Calculations on NiYSi₃ [Cmmm] with r2SCAN yield a direction-averaged CLTE at 300 K (full QHA with r2SCAN) of 9.7 10⁻⁶/K and a fraction of the positive contribution to thermal expansion canceled by modes with negative Grüneisen parameters at 300 K (r2SCAN) of 0.00 %.